Compound	Symmetry	Case	Method	Remark	Result	lab value
CaAg4Bi	F-43m	-	r²SCAN	metallic, and in good metals electrons carry most of the heat	ratio of bulk to shear moduli (K/G) 2.98; longitudinal acoustic velocity 3.44 km/s; shear-wave speed c_s 1.66 km/s; mean sound velocity v_m 1.86 km/s; Debye temperature 199 K; minimum lattice contribution to the thermal conductivity 0.49 W/(m·K)	-
AgZnRuF6	P-31c, #163	-	r²SCAN	-	mean Bader atomic volume of silver 20.2 Å³; mean Bader atomic volume of zinc 8.9 Å³; mean Bader atomic volume of ruthenium 12.5 Å³; mean Bader atomic volume of fluorine 14.3 Å³	-
Sc3CoNi2	Cmmm	-	r²SCAN	-	avg. Bader charge (Sc) 1.47 e; avg. Bader charge (Co) -1.42 e; avg. Bader charge (Ni) -1.49 e	-
2H-AgCoO2	P63/mmc, #194	Sr(Ag) center, in the growth that favours it most	r²SCAN with HSE06 band edges	further charges may be stable	formation energy at the VBM for charge state +1 1.88 eV	-
KFe2I8	C2/m, #12	-	r²SCAN+U+rVV10	-	E above hull 142 meV per atom; density 3.85 g cm⁻³; heat of formation with spin-orbit effects included -0.402 eV per atom	-
NbRhSb	F-43m	-	r²SCAN	-	intraband plasma frequency 2.67 eV; Fermi-surface rms average of v_F 2.99 ×10⁵ m/s; ρ_0λ product 22.0 ×10⁻¹⁶ Ω m²; charge-current spin polarization P_j 98 %	-
HfTiAs2	P63mc	(0001) surface, ending in Ti over As and, on the other side, ending in As over Hf	r²SCAN	-	surface energy averaged over both terminations 2.24 J/m^2; mean direction-averaged surface stress (tensile positive) 0.3 N/m	-
BaAu2GeTe2S2	C2, #5	-	HSE06	-	calculated band-gap energy 1.29 eV	-
Ta6NbPd	Cmmm, #65	-	r²SCAN	-	G-modulus 54.6 GPa; elastic modulus (E) 150 GPa; transverse contraction ratio 0.38; density 15.3 g cm⁻³; bulk modulus (K) 201 GPa; elastic anisotropy (universal index) 0.04	-
Fd-3m Ca2Nb2O7(110) on Pca21 ZrO2(110)	-	-	r²SCAN+rVV10 with HSE06 band edges	-	E_v(Ca2Nb2O7) - E_v(ZrO2) 0.95 eV; E_c(Ca2Nb2O7) - E_c(ZrO2) -1.62 eV	-
monoclinic W18O49	-	-	r²SCANh	-	formation energy from the elements -2.25 eV per atom	formation enthalpy -13800 kJ/mol (monoclinic)
Cd4Te3Se	R3m, #160	-	r²SCAN+rVV10	without LO-TO splitting	highest optical phonon frequency at Γ 185 cm⁻¹	-
BaLaAuS3	Cmcm	-	r²SCAN+rVV10	-	EFG V_zz (Ba) 2.38 ×10²¹ V/m²; asymmetry parameter η of the Ba EFG tensor 0.88; size of the Ba NMR quadrupolar coupling C_Q 13.6 MHz; highest-frequency Ba NQR line 7.62 MHz; EFG V_zz (La) 3.96 ×10²¹ V/m²	-
Ba3Cr2S6	R-3c	at 600 K	r²SCAN	-	phonon frequency below which 50% of the heat is carried for a grain size of 100 nm 53 cm⁻¹; phonon frequency below which 90% of the heat is carried for a grain size of 100 nm 201 cm⁻¹	-
Ta2NbWRu2	Cmmm, #65	at 20 GPa	PBEsol	-	lowest zone-centre optic mode frequency (negative when imaginary) 115.3 cm⁻¹	-
NbNiP2	Pnma	-	r²SCAN	-	interband ε_2 at 0.5 eV 45; interband ε_2 at 0.75 eV 39; interband ε_2 at 1 eV 35; interband ε_2 at 1.25 eV 34; interband ε_2 at 1.5 eV 26; interband ε_2 at 2 eV 18	-